Q: What does DFT (r2SCAN) give for Hf$_{2}$NiAl$_{3}$ intermetallic (P6$_{3}$/mmc)?
A: The unscreened plasma energy of free electrons is 3.27 eV, the least unscreened plasma energy over polarisations is 2.59 eV, the lowest plasmon is 17.89 eV, the sunlight absorbed by an opaque piece is 45 %, the daylight through a 10 nm film is 22 % and the width of hyperbolic range is 0.00 eV.

Task: estimate the DFT (r2SCAN) result for Ta$_{3}$Zn intermetallic (P4/mmm).
Answer: unscreened plasma energy of free electrons 4.90 eV, least unscreened plasma energy over polarisations 4.37 eV, lowest plasmon 20.18 eV, plasmonic quality −ε1/ε2 at 633 nm 0.16, sunlight absorbed by an opaque piece 40 % and daylight through a 10 nm film 20 %

Q: What does DFT (r2SCAN) give for Zr$_{2}$Ru intermetallic (I4/mmm)?
A: The unscreened plasma energy of free electrons is 4.52 eV, the least unscreened plasma energy over polarisations is 3.12 eV, the lowest plasmon is 13.06 eV, the sunlight absorbed by an opaque piece is 42 %, the daylight through a 10 nm film is 16 % and the width of hyperbolic range is 0.00 eV.

Q: What does r2SCAN+rVV10 give for Ca3Rh2Bi4 (C2/m)?
A: The unscreened plasma energy of free electrons is 2.59 eV, the least unscreened plasma energy over polarisations is 1.67 eV, the lowest plasmon is 13.58 eV, the sunlight absorbed by an opaque piece is 49 %, the daylight through a 10 nm film is 35 % and the width of hyperbolic range is 0.00 eV.

Q: What does DFT (r2SCAN) give for La$_{2}$MgCu$_{2}$ intermetallic (P4/mbm)?
A: The unscreened plasma energy of free electrons is 3.31 eV, the lowest plasmon is 11.36 eV, the plasmonic quality −ε1/ε2 at 633 nm is 0.69, the sunlight absorbed by an opaque piece is 37 %, the daylight through a 10 nm film is 38 % and the width of hyperbolic range is 0.00 eV.

Q: What does DFT (r2SCAN) give for CsPdH2 (Cmcm)?
A: The unscreened plasma energy of free electrons is 2.57 eV, the least unscreened plasma energy over polarisations is 0.51 eV, the lowest plasmon is 1.88 eV, the interband onset is 1.97 eV, the width of clear window above plasmon is 0.08 eV and the sunlight absorbed by an opaque piece is 72 %.

Q: What does DFT (r2SCAN) give for IrPd$_{2}$Zn$_{5}$ intermetallic (I4/mmm)?
A: The unscreened plasma energy of free electrons is 5.47 eV, the least unscreened plasma energy over polarisations is 5.19 eV, the lowest plasmon is 14.33 eV, the plasmonic quality −ε1/ε2 at 633 nm is 0.67, the sunlight absorbed by an opaque piece is 35 % and the daylight through a 10 nm film is 32 %.

Q: What does DFT (r2SCAN) give for the barium palladium silicide Ba$_{2}$Pd$_{4}$Si$_{3}$ (Cmce)?
A: The unscreened plasma energy of free electrons is 3.00 eV, the least unscreened plasma energy over polarisations is 1.91 eV, the lowest plasmon is 12.73 eV, the plasmonic quality −ε1/ε2 at 633 nm is 0.06, the sunlight absorbed by an opaque piece is 46 % and the daylight through a 10 nm film is 30 %.

Task: estimate the DFT (r2SCAN) result for Mg$_{4}$Zn$_{3}$Ga$_{4}$ intermetallic (P2/m).
Answer: unscreened plasma energy of free electrons 7.58 eV, least unscreened plasma energy over polarisations 5.72 eV, lowest plasmon 12.83 eV, plasmonic quality −ε1/ε2 at 633 nm 0.44, sunlight absorbed by an opaque piece 20 % and daylight through a 10 nm film 12 %

Q: What does DFT (r2SCAN) give for CaCu$_{8}$Sn$_{3}$ intermetallic (P3m1)?
A: The unscreened plasma energy of free electrons is 4.42 eV, the least unscreened plasma energy over polarisations is 4.18 eV, the lowest plasmon is 13.75 eV, the plasmonic quality −ε1/ε2 at 633 nm is 0.72, the sunlight absorbed by an opaque piece is 28 % and the daylight through a 10 nm film is 19 %.

Q: What does DFT (r2SCAN) give for CaAuZn (Pnma)?
A: The unscreened plasma energy of free electrons is 4.99 eV, the least unscreened plasma energy over polarisations is 4.40 eV, the lowest plasmon is 8.53 eV, the plasmonic quality −ε1/ε2 at 633 nm is 0.22, the sunlight absorbed by an opaque piece is 32 % and the daylight through a 10 nm film is 27 %.

Q: What does DFT (r2SCAN) give for Mg$_{3}$Ag$_{2}$Al intermetallic (P4/mmm)?
A: The unscreened plasma energy of free electrons is 7.11 eV, the least unscreened plasma energy over polarisations is 6.96 eV, the lowest plasmon is 10.17 eV, the plasmonic quality −ε1/ε2 at 633 nm is 1.6, the sunlight absorbed by an opaque piece is 18 % and the daylight through a 10 nm film is 19 %.